Computed values

## Ti$_8$O$_5$N$_3$F$_8$ (#6)
DFT-r2SCAN results
volume of the unit cell: 275.0 Å³
number of atoms in the cell: 24
volume per atom: 11.46 Å³

## Ta$_2$Se (#129)
HSE06+D3(BJ) results
volume of the unit cell: 103.5 Å³
number of atoms in the cell: 6

## V$_8$PtMg$_7$O$_{16}$ (#2)
DFT-HSE06 results
volume of the unit cell: 313.9 Å³
number of atoms in the cell: 32

## ZrSi5C3Ge3 (P3m1)
PET-MAD-S 1.6 (machine-learned potential) results
volume of the unit cell: 178.2 Å³
number of formula units Z: 1
volume per atom: 14.85 Å³

## Co2ZrSi2 (I4/mmm)
DFT-PBEsol results
volume of the unit cell (Z = 2): 132.2 Å³
volume per atom: 13.22 Å³

## Al3Ga3S6Te2Se (Cm)
DFT-r2SCAN results
volume of the unit cell (Z = 2): 730.1 Å³
volume per atom: 24.34 Å³

## Sc2HfRh3 (Cmmm)
DFT-r2SCAN results
volume of the unit cell: 202.2 Å³
number of atoms in the cell: 12
volume per atom: 16.85 Å³

## tetragonal AgCsCl$_2$
r²SCAN+rVV10 results
volume of the unit cell (Z = 2): 243.8 Å³

## Zn$_2$CdCaSe$_4$ (#25)
PET-OMat-S (machine-learned potential) results
volume of the unit cell (Z = 1): 223.1 Å³

## Li$_5$ON (#187)
DFT-r2SCAN results
volume of the unit cell (7 atoms): 79.59 Å³

## AlGa$_2$BSb$_4$ (#8)
MACE-MPA-0 (machine-learned potential) results
volume of the unit cell (16 atoms): 428.3 Å³
volume per atom: 26.77 Å³

## Co$_2$MoHfSi$_2$ (#31)
MACE-MPA-0 (machine-learned potential) results
volume of the unit cell (Z = 2): 159.8 Å³

## In$_2$CdSe$_2$Te$_2$ (#42)
DFT-PBE results
volume of the unit cell: 944.6 Å³
number of formula units Z: 4

## CaF2-type NiSi$_2$
DFT-r2SCAN results
volume of the unit cell: 156.1 Å³
number of formula units Z: 4

## CrCs$_3$F$_6$ (#225)
DFT-PBEsol results
volume of the unit cell (Z = 4): 815.6 Å³

## InAl3Sb4 (R3m)
DFT-r2SCAN results
volume of the unit cell (hexagonal axes): 741.4 Å³
number of formula units Z: 3